| formula | symmetry | method | unit cell volume [Å³] | number of atoms in the cell |
|---|---|---|---|---|
| SnCdCa | P6$_{3}$mc | DFT (PBEsol) | 153.1 | 6 |